First-principles data

the Bethe-Salpeter equation (on r2SCAN's bands) gives CuGaCl4 (P-42c) a binding energy of the lowest singlet exciton by the Bethe-Salpeter equation of 0.755 eV, a height of the first bright exciton above the lowest singlet of 0.000 meV, a separation of the lowest singlet from the first that isn't dark of 0.000 meV, a total oscillator strength of the first bright exciton of 0.31 per nm³, a best-polarised oscillator strength of the first bright exciton of 0.9 per nm³ and a height of the lowest singlet exciton above the lowest triplet of 101.4 meV. the Bethe-Salpeter equation (on r2SCAN's bands) gives CsHg2Br5 (P21/m, monoclinic) (gap: HSE06) a binding energy of the lowest singlet exciton by the Bethe-Salpeter equation of 0.419 eV, a height of the first bright exciton above the lowest singlet of 5 meV, a separation of the lowest singlet from the first that isn't dark of 0.000 meV, a total oscillator strength of the first bright exciton of 0.61 per nm³, a best-polarised oscillator strength of the first bright exciton of 1.8 per nm³ and a height of the lowest singlet exciton above the lowest triplet of 299.4 meV.